{"compound": "Ba2CuSe3", "space_group": "P2_1/c", "system": "treated as non-magnetic", "method": "r2SCAN", "volume per atom [Å3/atom]": 30}